Calculated properties

| Crystal | Symmetry | Case | measured | Method | Remark | Result |
|---|---|---|---|---|---|---|
| FeZnSn2O6 | R3 | - | - | PET-OMat-S (machine-learned potential) | - | lowest optical phonon frequency at Γ (imaginary shown as negative) 107.0 cm⁻¹ |
| MoRhPt$_2$ | I$\bar{4}$m2, tetragonal | - | - | r2SCAN | - | interband contribution to ε$_2$ at 3 eV 31; interband contribution to ε$_2$ at 5 eV 6.7 |
| ordered CdS$_{0.75}$Te$_{0.125}$Se$_{0.125}$ | Pm, monoclinic | - | - | LDA | doubtful: it includes the strain energy of another functional's geometry | formation enthalpy -0.60 eV per atom |
| Cc Cu2GeS3(010) on Pnma GdGaO3(100) | - | - | - | r2SCAN+rVV10 | - | work of separation 1.26 J/m2; minimum distance across the interface d$_{min}$ 1.87 Å; dipole-induced potential shift at the interface 1.62 eV |
| InAlN2 | Pna21 | - | - | the study of doping limits (r2SCAN, against HSE06's band edges) | - | n-type Fermi-level pinning position below the conduction band edge -1.32 eV; lowest Fermi level attainable by p-type doping, referenced to the VBM 0.28 eV |
| FePt$_2$ | I4/mmm, tetragonal | - | - | r2SCAN | - | L* (CIELAB colour) 86; CIE a* 1; b* coordinate in CIELAB colour space 5; C*$_{ab}$ 5 |
| BaAu$_2$VSe$_4$ | I222, orthorhombic | - | - | r2SCAN+rVV10 | - | bulk modulus under hydrostatic loading 27.9 GPa |
| GaSbSe$_3$ | Cmc2$_1$, orthorhombic | - | - | r2SCAN+rVV10 | - | total magnetic moment per atom 0.00 μB per atom |
| BiGaO3 | Pcca | electrons | - | r2SCAN with spin–orbit coupling | - | (PF/τ)_max (600 K) 6.8 ×10¹⁰ W/(m K² s); (PF/τ)_max (900 K) 12 ×10¹⁰ W/(m K² s) |
| La$_6$Mg$_2$CoRu | Fm$\bar{3}$m, cubic | - | - | r2SCAN | - | average Bader volume of La 30.9 Å³; average Bader volume of Mg 44.5 Å³; average Bader volume of Co 22.2 Å³; average Bader volume of Ru 27.9 Å³ |
| GdAuSe$_2$ | P$\bar{4}$2$_1$m, tetragonal | Gd-155 Mossbauer data | - | r2SCAN | - | Gd isomer shift relative to the SmPd$_3$ source 0.56 mm/s; quadrupole coupling eQV_zz at the Gd site -2.89 mm/s; V$_{zz}$(Gd) -6.56 ×10²¹ V/m²; asymmetry parameter of the electric field gradient at Gd 0.66 |
| a-Al$_2$O$_3$–Li$_2$O–SiO$_2$ (41 mol% Al$_2$O$_3$, 29.9 mol% Li$_2$O, 29.1 mol% SiO$_2$) | - | - | - | r2SCAN+rVV10 | a learned potential made the glass | mass per unit volume 2.60 g cm⁻³ |
| Y7B | R-3m | - | - | r2SCAN | - | theoretical density 4.26 g cm⁻³; energy above the lowest-energy combination of other phases 149 meV/atom; E$_{coh}$ per atom 4.35 eV per atom; total DOS at the Fermi energy 0.84 per eV per atom |
| La2Mn3Cu9As7 | P-6 | - | - | PBEsol+DMFT at 600 K with a fixed double counting | - | magnetic-ion share of the DMFT DOS at the gap edge where that share is smaller (0 if gapless or if a wide band sets the gap) 0.00 %; DMFT lasting moment m averaged over the Mn sites 3.82 μB |
| AgGaGeS4 | I-4 | - | AgGaGeS4 (Fdd2): density = 3.97 g/cm³ (X-ray density, X-ray diffraction) | r2SCAN | - | energy above the convex hull 0.0 meV/atom; E$_{coh}$ per atom 3.59 eV per atom; theoretical density 3.95 g cm⁻³ |
| Tl$_3$InSb$_2$Te$_2$Se$_4$ | C2/m, monoclinic | - | - | HSE06 | - | computed smallest direct band-gap energy E$_g$,dir 1.09 eV |
| Ba$_2$OsOF$_6$ | Cc, monoclinic | - | - | r2SCAN | - | computed smallest direct band-gap energy E$_g$,dir 1.07 eV |
| FePd$_2$Pt | P4/mmm, tetragonal | - | - | r2SCAN | - | computed energy gap 0.00 eV |
| V$_7$Al$_{45}$ | C2/m, monoclinic | - | - | r2SCAN | - | average Bader volume of V 15.4 Å³; average Bader volume of Al 15.9 Å³ |
| Fe$_2$CoRu | Fm$\bar{3}$m, cubic | - | - | r2SCAN | - | formation enthalpy -0.07 eV per atom |
| Y$_6$BSe$_5$ | C2/m, monoclinic | - | - | r2SCAN | - | PDOS(E$_F$) of yttrium 4d orbitals per eV per atom of Y 0.65; PDOS(E$_F$) of boron 2p orbitals per eV per atom of B 0.10; PDOS(E$_F$) of selenium 4p orbitals per eV per atom of Se 0.062 |
| ordered Hf$_{1.5}$Zr$_{1.5}$N | R32, rhombohedral | at 3 GPa | - | r2SCAN | - | average volume per atom 17.4 Å³/atom |
| Mn$_3$P | Cmcm, orthorhombic | - | - | r2SCAN | - | B$_0$ 103 GPa |
| wurtz-stannite Cu$_2$ZnSiS$_4$ | - | +0.75% biaxial strain in the (001) plane | unstrained Cu2ZnSiS4 (wurtz-stannite, Pmn21): smallest direct gap = 3.39 eV (single crystal, E perpendicular to c, extrapolated to 0 K, piezoreflectance) | HSE06 | - | computed minimum vertical band gap 2.628 eV |
| Pd$_7$Pt$_3$ | C2/m, monoclinic | - | - | r2SCAN | - | plasma frequency ω$_p$ 5.82 eV; rms electron group velocity at E$_F$ 3.66 ×10⁵ m/s; ρ·λ 6.64 ×10⁻¹⁶ Ω m²; smallest principal plasma frequency 5.67 eV; plasma frequency along the direction where it is highest 5.95 eV; ρ$_{0λ}$ along the best axis 6.40 ×10⁻¹⁶ Ω m² |
| TiSnO$_4$ | I4$_1$md, tetragonal | Ti self-interstitial | - | r2SCAN with HSE06 band edges | further charges may be stable | E$_{ZPL}$ (hole capture, initial charge +3) 2.83 eV; Franck–Condon shift for hole capture at charge +3 0.94 eV; average phonon energy ⟨ħω⟩ for hole trapping at a defect of charge +3 74 meV; lower bound on the electron–phonon coupling strength (Huang–Rhys S) for hole capture at defect charge +3 12.7; classical activation barrier to radiationless hole capture at a centre of charge +3 0.96 eV; emission peak energy for radiative hole capture in charge state +3 1.89 eV |
| Ca$_5$Pd$_2$ | C2/c, monoclinic | - | - | r2SCAN | - | B$_0$ 32 GPa |
| AgSn$_5$ | Cmmm, orthorhombic | - | - | r2SCAN | - | g(E$_F$) 0.44 per eV per atom |
| Rb$_2$Tl$_2$GeO$_4$ | P2$_1$/m, monoclinic | - | - | r2SCAN+rVV10 | - | electron occupation of the 4s subshell per germanium atom 0.5; Ge 4s-band center vs. VBM (occupied states) -6.65 eV; electron occupation of the 4p subshell per germanium atom 1.0; Ge 4p-band center vs. VBM (occupied states) -3.70 eV; electron occupation of the 2p subshell per oxygen atom 5.1; O 2p-band center vs. VBM (occupied states) -2.21 eV |
| Zr$_6$NbIr$_5$ | Cmmm, orthorhombic | - | - | r2SCAN | - | interband contribution to ε$_2$ at 0.5 eV 77; interband contribution to ε$_2$ at 0.75 eV 58; interband contribution to ε$_2$ at 1 eV 46; interband contribution to ε$_2$ at 1.25 eV 37; interband contribution to ε$_2$ at 1.5 eV 34; interband contribution to ε$_2$ at 2 eV 25 |
| 4H-SiC (0001) contacted by PtAl$_2$ | - | - | - | r2SCAN with HSE06 band edges | this method failed its lab check | barrier height Φ$_{Bn}$ 1.44 eV; barrier height Φ$_{Bp}$ 1.69 eV |
| CaMnZnH6 | P63/mmc | - | - | r2SCAN shifted to the HSE06 gap | - | real part of the refractive index at 589 nm with the electric field perpendicular to c 3.30; refractive index n in the crystallographic c direction at λ = 589 nm 2.61 |